First-principles data

| formula | space group | theory | remark | electronic thermal conductivity at room temperature from the Wiedemann–Franz law (PBEsol) [W/(m·K)] | bulk modulus divided by modulus of rigidity | longitudinal wave speed c$_L$ [km/s] | transverse elastic wave velocity v$_t$ [km/s] | mean sound velocity v$_m$ [km/s] | Θ$_D$ [K] | theoretical minimum κ$_L$ [W/(m·K)] |
|---|---|---|---|---|---|---|---|---|---|---|
| Nb$_3$C$_2$P | P6$_3$/mmc | DFT (r2SCAN) | metallic, and in good metals electrons carry most of the heat | 12 | 1.67 | 8.00 | 4.61 | 5.12 | 653 | 1.8 |